Calculations on Ag2InF5 in Cmcm with DFT-r2SCAN yield a unit cell volume (32 atoms) of 553.3 Å³ and a volume per atom of 17.29 Å³.